* In3BP4 (Amm2): GFN1-xTB (tight binding) lowest ω<sub>opt</sub>(Γ) (< 0 if imaginary) -102.1 cm-1
* Al<sub>2</sub>BN<sub>2</sub>P (#156): BLYP (remark: doubtful: it includes the strain energy of another functional's geometry) heat of formation -0.75 eV/atom
* stannite HgCu<sub>2</sub>SiTe<sub>4</sub> (001): r²SCAN surface ionization energy 4.75 eV
* KNaCdTe2 (I-4m2): GGA-PBEsol atomic volume 32.6 Å³/atom
* Zn<sub>3</sub>RuBa (#221): r²SCAN free-carrier plasma frequency 3.62 eV, r.m.s. Fermi speed 5.65 ×10⁵ m/s, ρλ 24.4 ×10⁻¹⁶ Ω m²
* Ga<sub>0.75</sub>In<sub>0.25</sub>P–Al<sub>0.9375</sub>In<sub>0.0625</sub>As heterointerface, pseudomorphic on In<sub>0.125</sub>Al<sub>0.875</sub>As(001): HSE06+SOC CBM of Al0.9375In0.0625As relative to Ga0.75In0.25P 0.0179 eV, VBM of Ga0.75In0.25P relative to Al0.9375In0.0625As 0.189 eV, calculated band gap E<sub>g</sub> of Ga0.75In0.25P 1.73 eV, calculated band gap E<sub>g</sub> of Al0.9375In0.0625As 1.93 eV
* Ni<sub>2</sub>MnW (#139): HSE calculated bandgap 0.00 eV
* Fm-3m Pt(100) on Fd-3m Co3O4(100): r2SCAN+rVV10 (remark: this method failed a lab check: work of separation) work of separation per unit area 2.57 J m-2
* Ni<sub>4</sub>Y<sub>2</sub>As<sub>3</sub>P (#115): r²SCAN free-carrier plasma energy without interband screening 3.95 eV, lowest principal unscreened plasma frequency 3.05 eV, energy of the lowest plasmon mode 18.08 eV, solar energy absorption of an opaque layer 44 %, T<sub>vis</sub> of a 10 nm film 26 %, width of the hyperbolic region 0.00 eV
* TaMn3Ge2C2 (P3m1): r²SCAN D<sub>calc</sub> 8.910 g/cm3, ⟨d<sub>NN</sub>⟩ 2.175 Å, lattice constant a 3.060 Å, unit cell dimension c 11.83 Å, average distance from the Ta site to its 3 nearest neighbors 2.142 Å
* CdI2-type nickel dioxide, point defect Va<sub>Ni</sub>: r2SCAN+rVV10 with HSE06 band edges (remark: further charges may be stable) PL FWHM (300 K, hole capture, initial charge -1) 0.23 eV
* sphalerite zinc telluride: r²SCAN temperature derivative of the conduction band minimum energy at 300 K without thermal expansion -0.18 meV/K, ZPR_c at fixed lattice constants -16 meV, CBM renormalization at 300 K without thermal expansion -62 meV
* VHgSbCl<sub>6</sub> (#149): HSE magnitude of the largest V magnetic moment within atomic spheres 1.77 μ_B
* Mn<sub>3</sub>NbHfGe<sub>4</sub> (#42): GGA-PBEsol DOS near E<sub>F</sub> (about ±0.2 eV) 0.576 states/eV per atom, spin polarisation near the Fermi level 1.75 %, largest on-site spin moment 1.852 μ_B
* Pt<sub>2</sub>Rh<sub>3</sub>Y<sub>8</sub> (#65): r²SCAN DOS at E<sub>F</sub> with SOC 0.73 per eV per atom, cohesion energy calculated with SO coupling 5.36 eV/atom
* Ru<sub>2</sub>FeTa (110) (#225), outermost layer Ru2FeTa, subsurface Ru2FeTa: r²SCAN outward relaxation of surface Ta atoms relative to the slab center -0.06 Å, outward relaxation of surface Fe atoms relative to the slab center 0.05 Å, outward relaxation of surface Ru atoms relative to the slab center -0.11 Å
* KCsSeS (#156): r2SCAN50 calculated bandgap 4.62 eV
* Co<sub>3</sub>Cr (#221): LAK (remark: doubtful: a missing or small moment may come from starting with too little spin, or none) heat of formation 0.68 eV/atom
* Lu<sub>1.25</sub>La<sub>0.75</sub>O<sub>3</sub> (#206), chemically disordered alloy: HSE calculated band gap including spin-orbit coupling 4.86 eV
* Ti<sub>2</sub>CaO<sub>5</sub> (#55), at 600 kelvin: r²SCAN upper cut-off frequency enclosing 50% of the integrated spectral thermal conductivity κ(ω) for 100 nm grains 90 cm-1, upper cut-off frequency enclosing 90% of the integrated spectral thermal conductivity κ(ω) for 100 nm grains 404 cm-1
* Ti<sub>4</sub>ScS<sub>8</sub> (#166): r²SCAN (remark: metallic, and in good metals electrons carry most of the heat) ratio of bulk to shear moduli (K/G) 1.41, speed of sound (longitudinal) 6.38 km/s, speed of sound (transverse waves) 3.85 km/s, average acoustic velocity 4.26 km/s, θ<sub>Debye</sub> 476 K, minimum lattice thermal conductivity 1.1 W/(m·K)
* VNb<sub>2</sub> (#139): r²SCAN elastic stiffness constant C<sub>11</sub> 217 GPa, elastic stiffness constant C<sub>12</sub> 113 GPa, elastic stiffness constant C<sub>13</sub> 119 GPa, elastic stiffness constant C<sub>33</sub> 243 GPa, elastic stiffness constant C<sub>44</sub> 20.6 GPa, elastic stiffness constant C<sub>66</sub> 28.6 GPa
* Mo<sub>5</sub>Si<sub>3</sub>(101) (I4/mcm)/Sr<sub>3</sub>P<sub>2</sub>O<sub>8</sub>(0001) (R-3m) stack: r2SCAN+rVV10 (remark: this method failed a lab check: work of separation) work of separation per unit area 1.12 J m-2
* Pd<sub>5</sub>Mg<sub>2</sub> (#15): r²SCAN real part of the dielectric function at 633 nm -7.4, ε″(633 nm) 20